Formula & Space group & observed & Method & Remark & Formation energy [eV per atom] \\
\hline
CeLi$_{2}$I$_{8}$ & C2/m & - & r2SCAN+rVV10 & - & -1.01 \\
KTlIrF6 & P-31c & - & DFT (r2SCAN) & - & -2.12 \\
CeH2CP2O6 & C2/m & - & r2SCAN+U & - & -2.16 \\
FeO & Fm-3m & formation enthalpy -272 kJ/mol (wustite, 298 K) & revPBE+D3 & - & -0.83 \\
InGa$_{4}$AsBi$_{4}$ & R3m & - & hybrid DFT (HSE06) & - & -0.07 \\
Mn2Al3 & P4132 & Mn2Al3 (phase not stated): formation enthalpy -15.3 kcal/mol (298 K) & DFT (r2SCAN) & - & -0.20 \\
Sn$_{2}$InAuNi$_{8}$ & P3m1 & - & DFT (r2SCAN) & doubtful: it includes the strain energy of another functional's geometry & -0.01 \\
Pd$_{2}$NiK$_{3}$O$_{6}$ & C2/m & - & r2SCAN+U & - & -1.14 \\